Q: What does DFT (PBEsol) give for C54 titanium disilicide (-1.5% uniaxial strain along [010])?
A: The electron-phonon coupling constant λ is 0.263 and the electrons' mean free path at 300 K is 12.83 nm.

Q: What does DFT (PBEsol) give for RhCuAl2 (space group P4/mmm) (remark: doubtful)?
A: The electron-phonon coupling constant λ is 0.419.